Computed values

r2SCAN+rVV10 predicts that Ag3Cr in I4/mmm, #139 has a net moment of 0.00 μB per atom.